Calculated properties

crystal  space group  case  functional  calculated band-gap energy [eV]  experiment
YNb₂N₄  #63  -  HSE06 hybrid DFT  0.00  -
Ni5Si  Pmmn  (010) surface, 10.9 Å film  r2SCAN+rVV10  0.00  -
Cu5AuZnGa2  Cmc21  -  r2SCAN meta-GGA  0.00  -
Tl₃MnSe₄  #217  -  HSE06 hybrid DFT  0.00  -
ZrCo2In  Fm-3m  -  PBEsol+DMFT  0.00  -
MgHgS2  Pmn21  -  LDA+SOC  0.88  -
Pd3PtAg2  P21/m  -  r2SCAN meta-GGA  0.00  -
Ba2SrLa3N3O3  Cm  -  HSE06 hybrid DFT  2.23  -
Sc₉Ta₃Mo₈Ge₄Si₁₂  #6  -  r2SCAN meta-GGA  0.00  -
BiPtO₄  #2  -  r2SCAN+rVV10  0.00  -
TaB₂F₈  #12  fixed VB₂F₈ cell  r2SCAN+D3(BJ)  0.00  -
Mg2SiO4  P-3m1  +1% biaxial strain in the (0001) plane  evGW0@r2SCAN  7.97  unstrained Mg2SiO4 (forsterite, Pnma): band gap = 8.8 eV
ScLaSe₃  #11  -  HSE06 hybrid DFT  1.67  -
Ti₂CuAl₉  #164  -  WC  0.00  -
Cs3K2AgBi2  R-3m  -  HSE06 hybrid DFT  1.11  -
Ca2CuP2  C2/m  -  r2SCAN meta-GGA  0.00  -